Calculated properties

Pt2Ge (P4/nmm, #129) / DFT-HSE06 / theoretical VBM–CBM gap 0.0 eV